First-principles data

* zinc-blende GaAs (F-43m), Ge on Ga's site: r2SCAN with HSE06 band edges (remark: further charges may be stable) (1+/0) charge transition level below the CBM 0.01 eV [expt.: GaAs (F-43m): defect level below the conduction band 0.006 eV (for Ge, shallow donor)]